DFT results

MgCu<sub>2</sub>Au [F222] / PBEsol / cell volume V: 226.8 Å³ / number of atoms in the cell: 16
LiVHP3O10 [P2/c] / r2SCAN+U / cell volume: 428.2 Å³ / number of formula units Z: 2
AlLi<sub>2</sub>KF<sub>6</sub> [Imm2] / r2SCAN+rVV10 / unit cell volume: 246.6 Å³ / number of atoms in the cell: 20 / volume per atom: 12.33 Å³
AlIn<sub>3</sub>N<sub>2</sub>As<sub>2</sub> [Cm] / r2SCAN / cell volume V (16 atoms): 315.1 Å³
Cu<sub>4</sub>La<sub>2</sub>As<sub>2</sub>P [C222<sub>1</sub>] / PET-OMat-S (machine-learned potential) / unit cell volume (Z = 4): 685.2 Å³
Mg2Ag3In3 [P-6m2] / PET-MAD-S 1.6 (machine-learned potential) / cell volume V: 160.4 Å³ / number of atoms in the cell: 8 / volume per atom: 20.05 Å³
NaAcPo2 [R-3m] / PBEsol / cell volume (hexagonal axes, Z = 3): 454.0 Å³
Nb<sub>2</sub>B [Cmcm] / r2SCAN / unit cell volume: 164.0 Å³ / number of atoms in the cell: 12 / volume per atom: 13.67 Å³